First-principles data

diffusion Monte Carlo on cohesion (with LDA's fixed nodes, against r²SCAN+rVV10) gives Be$_{2}$SbO$_{3}$F [R3] a DMC correction to the cohesive energy of -0.21 eV atom⁻¹. diffusion Monte Carlo on cohesion (with LDA's fixed nodes, against r²SCAN) predicts that Y4Al4O11 [P1] has a DMC correction to the cohesive energy of 0.09 eV atom⁻¹. diffusion Monte Carlo on cohesion (with LDA's fixed nodes, against r²SCAN) predicts that K$_{3}$SiTe$_{3}$ [C2/m] has a DMC correction to the cohesive energy of 0.07 eV atom⁻¹. diffusion Monte Carlo on cohesion (with LDA's fixed nodes, against r²SCAN+rVV10) gives Na$_{6}$OTe$_{2}$ [Fm-3m] a DMC correction to the cohesive energy of -0.03 eV atom⁻¹. diffusion Monte Carlo on cohesion (with LDA's fixed nodes, against r²SCAN) predicts that Be$_{13}$Si$_{3}$B$_{6}$C$_{2}$ [I-43m] has a DMC correction to the cohesive energy of -0.34 eV atom⁻¹. diffusion Monte Carlo on cohesion (with LDA's fixed nodes, against r²SCAN) gives anti-Ruddlesden-Popper Ba4Sb2O [I4/mmm] a DMC correction to the cohesive energy of -0.17 eV atom⁻¹. diffusion Monte Carlo on cohesion (with LDA's fixed nodes, against r²SCAN) gives Ba$_{2}$CaSeO$_{6}$ [Fm-3m] a DMC correction to the cohesive energy of -0.09 eV atom⁻¹.